Simulation summary

At the SOGGA level, ZrTiTa₂Nb₄Ge₄ (Pmm2) (on the lattice of ZrTiTa2V4Ge4) shows a D(E) averaged from about 0.4 eV below to about 0.4 eV above E_F of 0.446 states/eV per atom.
At the DFT-LDA level, SrLaAg2Sb2 (P-3m1) (remark: doubtful: it includes the strain energy of another functional's geometry) shows a formation energy from the elements of -0.75 eV atom⁻¹.
At the r2SCAN meta-GGA level, NaGdRhH6 (F-43m) shows a cell volume per atom of 9.8 Å^3/atom.
At the r2SCAN meta-GGA level, Ca₁₀(O₂)(PO₄)₆ (P3̄) (at 300 K) shows a third-order anharmonic force in classically sampled thermal configurations as a percent of the harmonic force of 14, a 100 × τ_4ph⁻¹/τ_total⁻¹ for heat-carrying modes of 19 and a 100 × κ_C/(κ_P + κ_C) of 40.
At the r2SCAN meta-GGA level, TlBaSrCa₂Cu₃O₉ (Pm) shows an electric field gradient V_zz at Sr of -4.47 ×10²¹ V/m², an electric field gradient asymmetry η at the strontium nucleus of 0.02, a magnitude of e²qQ/h at the Sr site of 33.0 MHz and a position of the highest-frequency peak in the strontium NQR spectrum of 5.50 MHz.
At the r2SCAN+rVV10 level, NaLiGeF₆ (P312) shows a formation energy from the elements of -2.98 eV atom⁻¹.
At the r2SCAN meta-GGA level, Zr₅Fe₂Bi (I4/mcm) shows a nearest-neighbour Zr–Fe distance of 2.74 Å and a nearest-neighbour Zr–Bi distance of 3.09 Å.
At the r2SCAN meta-GGA level, antiperovskite Fe₃AgN shows a λ_dip (reflectance) of 490 nm and a minimum reflectance of the dip of 42 %.
According to r2SCAN+rVV10, a-Ge₀.₁₂As₀.₀₇S₀.₈₁ (remark: a learned potential made the glass; this method failed its lab check; its conductivities tend to be low) has a harmonic Allen-Feldman heat conductivity at 300 K of 0.167 W m-1 K-1 and a 300 K thermal diffusivity of 0.125 mm²/s.
At the PET-OMat-S (machine-learned potential) level, K₃BiTe₄ (I4̄3m) shows a cell volume per atom of 39.3 Å^3/atom.
At the HSE06 hybrid DFT level, La₂P₄O₈BrCl (I4/mmm) shows a theoretical minimum direct band gap of 1.174 eV.
According to r2SCAN meta-GGA, V₂O(BO₃) (Pnma) has a mass density of 4.34 g/cm^3, a decomposition energy (negative if stable) of 8 meV per atom, an energy of cohesion of 6.41 eV atom⁻¹ and an electronic density of states at the Fermi level N(E_F) of 0.38 per eV per atom.
At the HSE06 with spin–orbit coupling level, mobile holes (h⁺) in Zn₂Ge₂As₃P (C2) shows a Seebeck coefficient (1e+18 cm⁻³ doping, 600 K) of 550 μV/K, a Seebeck coefficient (1e+19 cm⁻³ doping, 600 K) of 356 μV/K, a Seebeck coefficient (1e+20 cm⁻³ doping, 600 K) of 185 μV/K and a Seebeck coefficient (1e+21 cm⁻³ doping, 600 K) of 74 μV/K.
According to r2SCAN+rVV10, diarsenic triselenide (Pnma) has a shear elastic modulus of 10.1 GPa, an elastic modulus of 26.7 GPa, a Poisson's coefficient ν of 0.32, a mass density of 5.15 g/cm^3, a B of 21.3 GPa and a universal anisotropy index A^U of 8.0. Experiment gives As2Se3 (amorphous) a shear modulus of 7 GPa, a density of 4.62 g/cm³ (290 K) and a bulk modulus of 14.37 GPa (298 K, adiabatic). Experiment gives As2Se3 (amorphous, glass) a Young's modulus of 18.3 GPa and a Poisson's ratio of 0.288.
At the r2SCAN meta-GGA level, dilute-limit Rh incorporation in MnP-type nickel monosilicide (remark: it replaces Ni) shows a ΔH_sol at saturation of 0.07 eV and a volume change of 4.4 Å³ per solute atom.
At the r2SCAN+rVV10 level, Bi₂CuScSe₅ (Cmc2₁) shows a Bader volume averaged over Bi sites of 25.3 Å3, a Bader volume averaged over Cu sites of 14.1 Å3, a Bader volume averaged over Sc sites of 10.8 Å3 and a Bader volume averaged over Se sites of 29.9 Å3.